Computed values

1. Pd₂SrP₂ (I4/mmm): r2SCAN meta-GGA centroid of the Sr-projected phonon DOS 133 cm^-1, centroid of the Pd-projected phonon DOS 87 cm^-1, centroid of the P-projected phonon DOS 253 cm^-1
2. TiZrHfTe₆ (Cm): DFT-LDA density of states within about 0.2 eV of the Fermi energy 0.360 states/eV per atom